Computed values

r2SCAN + SOC predicts that α-tin selenide (space group Pnma, #62) (remark: The undoped crystal's own electrons and holes change the coefficient by 10 μV/K or more up to 10¹⁸ per cm³ at 900 K, and the second set's often at heavier doping and lower temperature too. Those values hang on the gap, and on giving electrons and holes the same relaxation time. r2SCAN usually makes a gap too narrow. HSE06 gives these bands a gap of 1.01 eV) has an intrinsic a-axis thermopower at 600 K of -573 μV/K, an intrinsic a-axis thermopower at 900 K of -539 μV/K, a Seebeck coefficient along b at zero doping and T = 600 K of -94 μV/K, a Seebeck coefficient along b at zero doping and T = 900 K of -5 μV/K, an intrinsic c-axis thermopower at 600 K of -188 μV/K and an intrinsic c-axis thermopower at 900 K of -188 μV/K.
r2SCAN with HSE06 band edges predicts that a vacant Si site in AlSiP3 (space group Pnma, #62) (at the chemical potential limit most favorable to the defect) has an energy of defect formation with the Fermi level at the gap centre of 2.25 eV.